Calculated properties

r2SCAN shifted to the HSE06 gap + spin-orbit coupling run on ordered Mg0.25Hg0.75Te (I-42m, no. 121) finished: refractive index at long wavelengths = 3.26, electronic permittivity = 10.6, refractive index at 589 nm = 3.69, birefringence at long wavelengths = 0.029, birefringence at 589 nm = 0.012, onset of direct absorption at 1 per μm = 0.55 eV
r2SCAN shifted to the HSE06 gap run on CaGa2O7B2 (R32, no. 155) finished: refractive index at long wavelengths = 1.58, electronic permittivity = 2.49, refractive index at 589 nm = 1.59, birefringence at long wavelengths = 0.025, birefringence at 589 nm = 0.026, Abbe number = 60
r2SCAN shifted to the HSE06 gap run on alpha′-CaB2H8 finished: refractive index at long wavelengths = 1.59, electronic permittivity = 2.53, refractive index at 589 nm = 1.61, birefringence at long wavelengths = 0.008, birefringence at 589 nm = 0.008, Abbe number = 42
r2SCAN+rVV10 shifted to the HSE06 gap run on K3TlCe2Se6 (C2/m) finished: refractive index at long wavelengths = 2.59, electronic permittivity = 6.70, refractive index at 589 nm = 3.28, birefringence at long wavelengths = 0.384, birefringence at 589 nm = 0.766, onset of direct absorption at 1 per μm = 1.34 eV
r2SCAN shifted to the HSE06 gap run on Na3LiPu3S8 (R-3m) finished: refractive index at long wavelengths = 2.53, electronic permittivity = 6.43, refractive index at 589 nm = 2.63, birefringence at long wavelengths = 0.479, birefringence at 589 nm = 0.577, onset of direct absorption at 1 per μm = 1.56 eV
r2SCAN shifted to the HSE06 gap run on RbKOs2O8 (I-4m2) finished: refractive index at long wavelengths = 1.89, electronic permittivity = 3.58, refractive index at 589 nm = 1.38, birefringence at long wavelengths = 0.064, birefringence at 589 nm = 0.327, onset of direct absorption at 1 per μm = 1.64 eV
r2SCAN+rVV10 shifted to the HSE06 gap run on C12H16N2 (P2_1/c, no. 14) finished: refractive index at long wavelengths = 1.61, electronic permittivity = 2.60, refractive index at 589 nm = 1.63, birefringence at long wavelengths = 0.129, birefringence at 589 nm = 0.137, Abbe number = 60
r2SCAN+U shifted to the HSE06 gap run on inverse trirutile Mn2TeO6 (P4_2/mnm, no. 136) finished: refractive index at long wavelengths = 2.38, electronic permittivity = 5.67, refractive index at 589 nm = 2.73, birefringence at long wavelengths = 0.131, birefringence at 589 nm = 0.035, onset of direct absorption at 1 per μm = 2.52 eV
r2SCAN+U shifted to the HSE06 gap run on TlCeC2O6 (C2/c, no. 15) finished: refractive index at long wavelengths = 1.73, electronic permittivity = 2.98, refractive index at 589 nm = 1.75, birefringence at long wavelengths = 0.119, birefringence at 589 nm = 0.124, Abbe number = 55
r2SCAN+U+rVV10 shifted to the HSE06 gap run on CrSn3Br2Cl6 (C2/m) finished: refractive index at long wavelengths = 2.12, electronic permittivity = 4.50, refractive index at 589 nm = 2.24, birefringence at long wavelengths = 0.123, birefringence at 589 nm = 0.148, onset of direct absorption at 1 per μm = 2.45 eV
r2SCAN+U shifted to the HSE06 gap run on Be2FeF6 (C2/c) finished: refractive index at long wavelengths = 1.40, electronic permittivity = 1.95, refractive index at 589 nm = 1.40, birefringence at long wavelengths = 0.011, birefringence at 589 nm = 0.011, Abbe number = 97
r2SCAN+rVV10 shifted to the HSE06 gap run on SnMnRb2S4 (I-4, no. 82) finished: refractive index at long wavelengths = 2.10, electronic permittivity = 4.42, refractive index at 589 nm = 2.22, birefringence at long wavelengths = 0.144, birefringence at 589 nm = 0.155, Abbe number = 9.8
r2SCAN+U shifted to the HSE06 gap run on CrCd2NaF8 (Cmmm, no. 65) finished: refractive index at long wavelengths = 1.50, electronic permittivity = 2.24, refractive index at 589 nm = 1.51, birefringence at long wavelengths = 0.030, birefringence at 589 nm = 0.031, Abbe number = 66
r2SCAN shifted to the HSE06 gap run on YLi5O4 (P2/m, no. 10) finished: refractive index at long wavelengths = 1.74, electronic permittivity = 3.01, refractive index at 589 nm = 1.76, birefringence at long wavelengths = 0.021, birefringence at 589 nm = 0.022, Abbe number = 49
r2SCAN+U shifted to the HSE06 gap run on NiSb2F8 (C2/c, no. 15) finished: refractive index at long wavelengths = 1.56, electronic permittivity = 2.43, refractive index at 589 nm = 1.58, birefringence at long wavelengths = 0.026, birefringence at 589 nm = 0.029, Abbe number = 41
r2SCAN+rVV10 shifted to the HSE06 gap run on Cs2NaTlSb2 (Ibam) finished: refractive index at long wavelengths = 3.07, electronic permittivity = 9.44, refractive index at 589 nm = 3.75, birefringence at long wavelengths = 0.343, birefringence at 589 nm = 2.021, onset of direct absorption at 1 per μm = 1.12 eV